DFT results

We ran r²SCAN+rVV10 on Fm-3m Co(111) on I-42d CuBS2(103) (remark: this method failed a lab check: work of separation) and found that its work of interfacial separation is 1.83 J/m².
We ran r²SCAN+rVV10 on Sc2S3(001) [Fddd] on an InP(110) [F-43m] substrate and found that its work of interfacial separation is 0.487 J/m², its minimum interfacial distance is 2.73 Å and its interface dipole (ID) is -0.313 eV.
We ran r²SCAN+rVV10 on Ag2F(10-10) [P-3m1] on a ScS(100) [Fm-3m] substrate and found that its work of interfacial separation is 1.95 J/m², its minimum interfacial distance is 1.90 Å and its ΔΦ (Ag2F relative to ScS) is 2.30 eV.
When TbTe(100) [Fm-3m] on a BaTiO3(11-20) [R3m] substrate is calculated with r²SCAN+rVV10 (remark: this method failed a lab check: work of separation), the work of interfacial separation is 1.34 J/m².
When TmMg(100) [Pm-3m] on a NiAl(110) [Pm-3m] substrate is calculated with r²SCAN+rVV10, the work of interfacial separation is 2.75 J/m², the minimum interfacial distance is 2.59 Å and the ΔΦ (TmMg relative to NiAl) is -1.75 eV.
We ran r²SCAN+rVV10 on F-43m ZnS(110) on Fm-3m CaF2(110) and found that its work of interfacial separation is 0.802 J/m², its minimum interfacial distance is 2.08 Å and its interface dipole (ID) is 1.96 eV.
When B13C2(01-12) [R-3m] on a CoGe2(201) [Cmce] substrate is calculated with r²SCAN+rVV10, the work of interfacial separation is 3.04 J/m², the minimum interfacial distance is 1.96 Å and the ΔΦ (B13C2 relative to CoGe2) is 0.362 eV.
We ran r²SCAN+rVV10 on Fm-3m CaS(100) on Aem2 Bi2TeO5(100) and found that its work of interfacial separation is 0.642 J/m², its minimum interfacial distance is 2.43 Å and its interface dipole (ID) is 0.204 eV.